Calculated properties

BaSeO4 (Pnma), temperature: 300; self-consistent phonons (a learned potential corrected by r2SCAN, on DFT's structure as the potential relaxed it when warm); lowest static phonon frequency in the supercell at 300 K (SCPH, r2SCAN-corrected potential): 29 cm⁻¹; lowest static phonon frequency among unit-cell-doubling modes at 300 K from SCPH using an r²SCAN-corrected interatomic potential: 29 cm⁻¹; static SCPH frequency of the lowest zone-center optical mode at 300 K using an r2SCAN-corrected MLIP: 30 cm⁻¹; anharmonicity measure σ including zero-point motion at 300 K from SCPH with an r2SCAN-corrected potential: 0.25; F_vib(300 K, SCPH, r2SCAN-corrected MLIP): 25.1 meV atom⁻¹; lattice vibrational entropy at T = 300 K (SCPH, ML force field corrected to r2SCAN): 150.6 J/(mol K); vs lab value: standard entropy = 175.73 J/(mol K)